Calculations on CaV4O10 (Pmm2) with HSE06 yield a MFP below which phonons contribute 50% of κ_lat at 300 K (HSE06, BTE) of 13.4 nm and a relative contribution of four-phonon processes to the scattering of heat-carrying modes at 300 K, from the Boltzmann transport equation with HSE06 of 16.8 %.

Calculations on FeCrO3 (R32, No. 155) with HSE06 yield a MFP below which phonons contribute 50% of κ_lat at 300 K (HSE06, BTE) of 99.6 nm and a relative contribution of four-phonon processes to the scattering of heat-carrying modes at 300 K, from the Boltzmann transport equation with HSE06 of 4.1 %.